r2SCAN run on LaCuW2O8 (P-1) finished: hole effective mass mh* at 22° from [010] = 2.2 mₑ, effective mass of holes at 21° to the a-axis = 5.6 mₑ
PET-OMat-S (machine-learned potential) run on K2CdGeSeS3 (Cm, No. 8) finished: ΔHf = -0.84 eV atom⁻¹
r2SCAN with HSE06 band edges run on wolframite-type magnesium tungsten oxide (P2/c, No. 13), Ce_Mg (remark: further charges may be stable) finished: free-to-bound emission linewidth at 300 K (hole capture in charge state +1) = 0.61 eV
r2SCAN+rVV10 shifted to the HSE06 gap run on C13H16ClCuN3O3 (P-1) finished: direct-transition absorption onset at α = 1 × 10⁴ cm⁻¹ = 3.97 eV, theoretical energy difference ΔE (absorption onset minus band gap) = 0.85 eV, direct-transition absorption onset at α = 10 × 10⁴ cm⁻¹ = 4.70 eV, direct contribution to the absorption coefficient at 589 nm = 0.00 per μm, ideal solar cell efficiency η (thickness L = 0.5 μm, direct absorption) = 0.7 %
r2SCAN run on BaSrAuSi3 (Fmmm) finished: interband contribution to ε2 at 0.5 eV = 16, interband contribution to ε2 at 0.75 eV = 23, interband contribution to ε2 at 1 eV = 11, interband contribution to ε2 at 1.25 eV = 8.6, interband contribution to ε2 at 1.5 eV = 12, interband contribution to ε2 at 2 eV = 14
r2SCAN + SOC run on LiScVF6 (P42nm, No. 102) finished: V orbital moment for magnetization along the c axis = -0.026 μ_B, mL(V) with spins along the a direction = -0.027 μ_B
r2SCAN run on single-layer MoS2/Ge0.4Si0.6O2 interface (remark: a learned potential made the glass; this method failed its lab check) finished: insulator density = 2.782 g/cm³, high-frequency dielectric constant of the insulator = 2.260
HSE06 run on Cu3S2 (R32, No. 155) finished: density of states within about 0.2 eV of the Fermi energy = 0.764 states/eV per atom
r2SCAN run on La3Zn4Si4 (Immm, No. 71) finished: real part of the relative permittivity at 633 nm = 8.1, imaginary permittivity ε″ at 633 nm = 19
r2SCAN run on CsAsP2O8 (P-3, No. 147) finished: volume per atom = 14.6 Å^3/atom
r2SCAN run on Ba6AuGa2N (P21/c, No. 14) finished: theoretical Eg (with SOC) = 0.00 eV
r2SCAN run on LaRh3Cu2 (P6/mmm, No. 191) finished: volume per atom = 16.5 Å^3/atom
r2SCAN+rVV10 with HSE06 band edges run on Cd4SeS3 (Pmn21, No. 31), N_Se, at the allowed chemical potentials that minimize its formation energy (remark: further charges may be stable) finished: midgap formation energy = 3.05 eV
r2SCAN-L run on Ir2CuNiAl4 (C222, No. 21) finished: volume per atom = 13.2 Å^3/atom
r2SCAN run on La2Y9Sc (P4/mmm, No. 123) finished: logarithmic volume derivative of the magnetic moment = 0.73, bulk modulus B = 37.3 GPa
r2SCAN+rVV10 shifted to the HSE06 gap run on CsBa2US5 (Immm, No. 71) finished: long-wavelength refractive index = 2.22, electronic contribution to the dielectric constant = 4.92, refractive index at a wavelength of 589 nm = 2.39, zero-frequency electronic birefringence Δn(0) = 0.103, Δn(589 nm) = 0.113, direct-transition absorption onset at α = 1 × 10⁴ cm⁻¹ = 2.50 eV
r2SCAN run on HfZrZn (Fmmm, No. 69) finished: theoretical Eg (with SOC) = 0.00 eV
HSE06 + SOC run on Ga0.5Al0.5N/Ga0.75Al0.25N heterostructure, strained to GaN (0001) (remark: this method failed a lab check: barrier for holes) finished: valence-band offset (Ga0.5Al0.5N minus Ga0.75Al0.25N) = -0.099 eV
r2SCAN run on LaSn4 (Imma, No. 74) finished: unscreened Drude ħω_p = 4.43 eV, minimum unscreened plasma energy over polarizations = 4.27 eV, lowest bulk plasmon energy = 13.32 eV, Q_LSP (−ε′/ε″) at 633 nm = 0.74, solar absorptivity of the opaque material = 26 %, luminous transmittance of a 10 nm thick film = 19 %
r2SCAN run on Y5PtGa2 (Pbam) finished: theoretical Eg (with SOC) = 0.00 eV
r2SCAN run on TiV2Ga (P42/mmc) finished: volume per atom = 14.8 Å^3/atom
PBEsol run on CaScZn4 (Pmmm) finished: lowest optical-branch frequency at the BZ center (negative for an imaginary mode) = 90.90 cm^-1
r2SCAN run on SrCaInN (Cmcm, No. 63) finished: interband contribution to ε2 at 3 eV = 9.5, interband contribution to ε2 at 5 eV = 4.0
r2SCAN run on antifluorite Mg2Ge (Fm-3m), at 300 K finished: wavenumber below which vibrational modes carry 50% of the heat current = 102 cm^-1, wavenumber below which vibrational modes carry 90% of the heat current = 219 cm^-1